crystal; symmetry; system; functional; remark; result
Hf₂InSb₃; P4̄m2, #115; -; r2SCAN; -; "reflectance (450 nm) 48 %; reflectance (550 nm) 43 %; reflectance (633 nm) 43 %; reflectance (650 nm) 44 %"
BiNiUO₆; P3̄, #147; -; HSE06; -; calculated band gap 1.38 eV
Ba2Pt4GaSb3; P-4m2; -; r2SCAN; -; calculated band gap with spin-orbit coupling 0.00 eV
Cu(111) on a LiYF₄(101) substrate; -; -; r2SCAN+rVV10; this method failed a lab check: a work of adhesion's change between two substrates; "work of separation 0.440 J/m²; work of adhesion (at most twice the metal's surface energy) 0.438 J/m²; contact angle 140 degrees"
Eu₄As₂O; I4/mmm, #139; -; r2SCAN+rVV10; -; states at the Fermi level 0.088 per eV per atom
ZrO2; P42/nmc; B on O's site, in the growth that favours it most; r2SCAN with HSE06 band edges; further charges may be stable; "formation energy with Fermi level at valence band top (charge +3) -7.91 eV; formation energy with Fermi level at valence band top (charge +2) -3.32 eV; formation energy with Fermi level at valence band top (charge 0) 5.00 eV; formation energy with Fermi level at valence band top (charge -1) 9.55 eV; formation energy with Fermi level at valence band top (charge -2) 14.06 eV; formation energy with Fermi level at valence band top (charge -3) 17.81 eV"
zincblende GaAs; -; As(Ga)–Se(As) center; HSE06; -; net spin moment (charge +1) 0 μB
Sr₃Pb₂SnSe₆; C2/m, #12; -; r2SCAN+rVV10; -; "electrons per atom (filled shells, Se 4p) 5.0; band centre from the valence band top (filled shells, Se 4p) -2.08 eV"